Computed values

Calculations on orthorhombic Pd5RhMg6 in #65 with DFT (r2SCAN) yield an unscreened plasma energy of the conduction electrons of 5.53 eV, a smallest eigenvalue of the unscreened plasma frequency tensor of 5.29 eV, a lowest plasmon energy ħω_pl of 14.59 eV, a −ε_1/ε_2 at 633 nm of 0.70, a solar absorptivity of the opaque material of 30 % and a luminous transmittance of a 10 nm thick film of 34 %. With DFT (r2SCAN), we obtain for HfTi3Bi2As2 in P3m1 an unscreened plasma energy of the conduction electrons of 2.10 eV, a smallest eigenvalue of the unscreened plasma frequency tensor of 1.91 eV, a lowest plasmon energy ħω_pl of 18.02 eV, a solar absorptivity of the opaque material of 47 %, a luminous transmittance of a 10 nm thick film of 24 % and a hyperbolic spectral bandwidth Δ(ħω) of 0.00 eV.